DFT results

triclinic TeSe [P1, #1], substitutional As on the Se site, site 1a at 0.73 0.77 0.84, in the growth that favours it most; r2SCAN+rVV10 with HSE06 band edges (remark: further charges may be stable); defect formation energy E^f for a mid-gap Fermi level 0.39 eV
C10H5BrCl2N2 [P21]; r2SCAN+rVV10; distance between the nearest carbon and hydrogen atoms 1.08 Å; distance between the nearest carbon and nitrogen atoms 1.32 Å; nearest-neighbour C–C distance 1.38 Å; distance between the nearest carbon and chlorine atoms 1.73 Å; distance between the nearest carbon and bromine atoms 1.88 Å
orthorhombic RbCa2Cl5 [Immm, #71], at 4.5 GPa; r2SCAN+D3(BJ); lowest q = 0 optical phonon frequency ν_opt (minus sign if imaginary) 81.40 cm-1; direction-averaged optical dielectric constant 2.983; directionally averaged long-wavelength refractive index 1.727
monoclinic AgIn(SO4)2 [C2/m, #12], interstitial In; r2SCAN with HSE06 band edges (remark: further charges may be stable); (3+/+) thermodynamic transition level above the valence band edge 1.17 eV; (3+/+) thermodynamic transition level below the conduction band edge 3.14 eV
monoclinic InVO4 [C2/m]; r2SCAN; calculated bandgap energy 3.4 eV
CaSb2Te4 [R-3m], electrons; r2SCAN + spin-orbit coupling (remark: The undoped crystal's own electrons and holes change the coefficient by 10 μV/K or more up to 10¹⁸ per cm³ at 600 K and up to 10¹⁹ at 900 K, and the second set's often at heavier doping and lower temperature too. Those values hang on the gap, and on giving electrons and holes the same relaxation time. r2SCAN usually makes a gap too narrow. HSE06 gives these bands a gap of 0.53 eV); thermoelectric power (TEP) at 300 K with doping of 1e+18 per cubic centimetre -292 μV/K; thermoelectric power (TEP) at 300 K with doping of 1e+19 per cubic centimetre -131 μV/K; thermoelectric power (TEP) at 300 K with doping of 1e+20 per cubic centimetre -54 μV/K
Sc6SnAs2Se3 [C2/m]; r2SCAN; plasma frequency 3.66 eV; root-mean-square Fermi velocity 5.48 ×10⁵ m/s; ρ_0λ product 21.1 ×10⁻¹⁶ Ω m²; ω_p,min 3.36 eV; ω_p,max 3.81 eV; resistivity–mean free path product along the best axis 19.1 ×10⁻¹⁶ Ω m²
AcN [P63mc]; r2SCAN; shear modulus 18 GPa; Young modulus 50 GPa
cubic HfOS [P2_13, #198], S-on-O antisite; r2SCAN with HSE06 band edges (remark: further charges may be stable); luminescence band width at 300 K for capture of an electron by the defect with charge +1 0.37 eV
orthorhombic ZnIrMoS4 [Imm2, #44]; r2SCAN; compression modulus 111 GPa
monoclinic Si3PH9 [P2_1/c, #14]; r2SCAN+rVV10; cell volume per atom 14 Å³/atom
monoclinic Pd16B3 [C2/c, #15]; r2SCAN; ΔE_f -0.2 eV/atom